Formula  Space group  Functional  Conduction-band effective mass [m_0]
CrO24P6W3  P1  r²SCAN+U  4.50